Simulation summary

formula  symmetry  method  result
monoclinic Ag2GeF6 (silver hexafluorogermanate)  No. 14  DFT-r2SCAN  centroid of the Ag-projected phonon DOS 76 1/cm; centroid of the Ge-projected phonon DOS 301 1/cm; centroid of the F-projected phonon DOS 313 1/cm
monoclinic Mn(CO3)2 (manganese(IV) carbonate)  No. 14  r2SCAN+U  centroid of the Mn-projected phonon DOS 332 1/cm; centroid of the C-projected phonon DOS 982 1/cm; centroid of the O-projected phonon DOS 546 1/cm
monoclinic Cu2HgSnSeS3  No. 8  DFT-r2SCAN  mean phonon frequency 165 1/cm; Debye temperature θD from the average phonon frequency 316 K; widest phononic band gap 40 1/cm; zero-point energy 30.7 meV per atom; specific heat capacity at constant volume cV (T = 298 K) 0.300 J/(g K)
monoclinic C16H12MnN8  No. 15  r2SCAN+rVV10  centroid of the Mn-projected phonon DOS 172 1/cm; centroid of the C-projected phonon DOS 847 1/cm; centroid of the N-projected phonon DOS 606 1/cm; centroid of the H-projected phonon DOS 1672 1/cm
tetragonal Sr2MnO4  No. 139  r2SCAN+U  centroid of the Sr-projected phonon DOS 153 1/cm; centroid of the Mn-projected phonon DOS 329 1/cm; centroid of the O-projected phonon DOS 394 1/cm
trigonal PtSeS  No. 156  r2SCAN+rVV10  mean phonon frequency 207 1/cm; Debye temperature θD from the average phonon frequency 398 K; widest phononic band gap 43 1/cm; zero-point energy 38.6 meV per atom; specific heat capacity at constant volume cV (T = 298 K) 0.223 J/(g K)
hexagonal Ba3Fe2PtO9  No. 186  r2SCAN+U  mean phonon frequency 288 1/cm; Debye temperature θD from the average phonon frequency 553 K; widest phononic band gap 46 1/cm; zero-point energy 53.7 meV per atom; specific heat capacity at constant volume cV (T = 298 K) 0.360 J/(g K)